Computed values

Task: estimate the r2SCAN result for the Ru-Nb-Sn compound Ru2NbSn (I4/mmm, no. 139).
Answer: worst-axis resistivity scaling figure of merit ρ0 × λ 37.6 ×10⁻¹⁶ Ω m²

Q: What does r2SCAN give for lanthanum scandium gold germanide (La2ScAu3Ge4) (P-4m2, no. 115)?
A: The worst-axis resistivity scaling figure of merit ρ0 × λ is 166 ×10⁻¹⁶ Ω m².

Task: estimate the r2SCAN result for TiNbSi2As2 (P4mm, no. 99).
Answer: worst-axis resistivity scaling figure of merit ρ0 × λ 50.8 ×10⁻¹⁶ Ω m²

Q: What does r2SCAN give for the Sc-Ti-Rh compound ScTi3Rh12 (P4/mmm, no. 123)?
A: The worst-axis resistivity scaling figure of merit ρ0 × λ is 9.83 ×10⁻¹⁶ Ω m².

Task: estimate the r2SCAN result for yttrium iridium palladium silicide (Y2IrPdSi4) (Amm2, no. 38).
Answer: worst-axis resistivity scaling figure of merit ρ0 × λ 45.0 ×10⁻¹⁶ Ω m²

Task: estimate the r2SCAN result for Pd6CuIn5 (Immm).
Answer: worst-axis resistivity scaling figure of merit ρ0 × λ 11.2 ×10⁻¹⁶ Ω m²

Q: What does r2SCAN give for yttrium rhodium germanide (YRhGe) (Cmcm, no. 63)?
A: The worst-axis resistivity scaling figure of merit ρ0 × λ is 39.9 ×10⁻¹⁶ Ω m².

Q: What does r2SCAN give for the Ti-Ta compound TiTa (P4/mmm, no. 123)?
A: The worst-axis resistivity scaling figure of merit ρ0 × λ is 13.1 ×10⁻¹⁶ Ω m².